Computed values

compound & space group & method & result \\
\hline
AuSr2 & I4/mcm, no. 140 & DFT-r2SCAN & unit cell volume (Z = 4) 431.1 Å³ \\
In6Sn7 & R-3m, no. 166 & MACE-MPA-0 (machine-learned potential) & conventional cell volume (hexagonal axes, 39 atoms) 1132 Å³; volume per atom 29.04 Å³ \\
InN2Sc & P-4m2, no. 115 & SevenNet-0 (machine-learned potential) & cell volume V 61.21 Å³; number of formula units Z 1 \\
BNi2RuY & P4/mmm, no. 123 & DFT-r2SCAN & cell volume (5 atoms) 66.00 Å³ \\